{"formula": "monoclinic HfCo₂P₁₂", "sg": "C2/c", "xc": "PBE", "total spin moment [μB per formula unit]": 0.00}
{"formula": "Mn3S4", "sg": "Fd-3m", "xc": "HSE06", "remark": "not the ground state", "net moment [μB/formula unit]": 13.00}
{"formula": "cubic PdPtGa₂", "sg": "Fm3̄m", "xc": "r2SCAN", "magnetic moment [μB/formula unit]": 0.00}
{"formula": "Co2ZnAl4", "sg": "I4/mmm", "xc": "r2SCAN", "magnetic moment [μB/formula unit]": 0.00}
{"formula": "CaSO4", "sg": "I-4", "xc": "r2SCAN", "magnetic moment [μB/formula unit]": 0.00}
{"formula": "cubic BN (boron nitride)", "sg": "F4̄3m", "xc": "r2SCAN", "total magnetic moment [μB per formula unit]": 0.00}
{"formula": "tetragonal CaTb₂Mg₂", "sg": "I4/mmm", "xc": "PBE", "remark": "4f moments left out", "total spin moment [μB per formula unit]": 0.00}
{"formula": "orthorhombic ZrGeTe₄", "sg": "Cmc2₁", "xc": "HSE06+D3", "net magnetic moment [μB per formula unit]": 0.00}
{"formula": "cubic BaSr₃O₄", "sg": "Pm3̄m", "xc": "PBE0", "magnetic moment [μB/formula unit]": 0.00}
{"formula": "rhombohedral CdIn₄As₄S", "sg": "R3m", "xc": "r2SCAN", "total magnetic moment [μB/formula unit]": 0.00}
{"formula": "tetragonal SrLa₂AlO₄N", "sg": "I4/mcm", "xc": "HSE06", "total magnetic moment [μB per formula unit]": 0.00}
{"formula": "CsMnCrBr6", "sg": "P63/mmc", "xc": "r2SCAN", "total magnetic moment [μB per formula unit]": 8.00}
{"formula": "monoclinic CsAuHg", "sg": "P2₁/c", "xc": "r2SCAN", "total magnetic moment [μB/formula unit]": 0.00}
{"formula": "trigonal CoBr₂ (cobalt dibromide)", "sg": "P3̄m1", "xc": "optB88-vdW", "remark": "in its own antiferromagnetic order", "total magnetic moment [μB/formula unit]": 0.00}
{"formula": "rhombohedral Nb₂Be₃Si", "sg": "R3̄m", "xc": "r2SCAN", "total magnetic moment [μB per formula unit]": 0.00}
{"formula": "tetragonal Li₂SrSiSe₄", "sg": "I4̄2m", "xc": "r2SCAN", "M_tot per f.u. [μB]": 0.00}
{"formula": "tetragonal ZrN₂", "sg": "I4/mcm", "xc": "r2SCAN", "total magnetic moment per formula unit [μB]": 0.00}
{"formula": "monoclinic In₂TeSe₂", "sg": "Cm", "xc": "r²SCAN+rVV10", "total magnetic moment [μB per formula unit]": 0.00}
{"formula": "monoclinic Ba₂Ru₂ZnSb₄", "sg": "Pm", "xc": "r2SCAN", "magnetic moment [μB/formula unit]": 0.00}
{"formula": "tetragonal Sc₁₀Zr₁₀Ru₁₅Ag₉Si", "sg": "I4", "xc": "r2SCAN", "magnetic moment per formula unit [μB]": 0.00}
{"formula": "hexagonal Ba₃ZnTa₂O₉ (barium zinc tantalate)", "sg": "P6₃/mmc", "xc": "r²SCANh", "magnetic moment [μB/formula unit]": 0.00}
{"formula": "tetragonal In₁₅GaN₁₆", "sg": "P4̄2m", "xc": "r²SCAN+rVV10", "net moment [μB/formula unit]": 0.00}
{"formula": "rhombohedral GdBiSe₃", "sg": "R3m", "xc": "r²SCAN+rVV10", "magnetic moment per formula unit [μB]": 0.00}
{"formula": "monoclinic Cu₅PuBr₁₂", "sg": "C2/m", "xc": "r²SCAN+rVV10", "magnetic moment [μB/formula unit]": 3.00}
{"formula": "hexagonal Ti₆Ga₂Al", "sg": "P6̄2m", "xc": "r2SCAN", "magnetic moment [μB per formula unit]": 0.00}
{"formula": "tetragonal RbMn₄SbP₂", "sg": "P4mm", "xc": "r²SCAN+rVV10", "magnetic moment [μB per formula unit]": 0.00}
{"formula": "monoclinic LaGeP₂", "sg": "P2₁", "xc": "r²SCAN+rVV10", "total spin moment [μB/formula unit]": 0.00}
{"formula": "orthorhombic Ag₂SiSeS₂", "sg": "Cmc2₁", "xc": "r²SCAN+rVV10", "total spin moment [μB/formula unit]": 0.00}
{"formula": "orthorhombic BaSrGeO₄", "sg": "Pnma", "xc": "r2SCAN", "net magnetic moment [μB/formula unit]": 0.00}
{"formula": "orthorhombic LuPdSn", "sg": "Pnma", "xc": "r2SCAN", "net magnetic moment [μB per formula unit]": 0.00}
{"formula": "hexagonal KNa₂HSe₂", "sg": "P6₃mc", "xc": "r2SCAN", "net moment per formula unit [μB]": 0.00}
{"formula": "Y5Rh4", "sg": "Pnma", "xc": "r2SCAN", "total magnetic moment [μB per formula unit]": 0.00}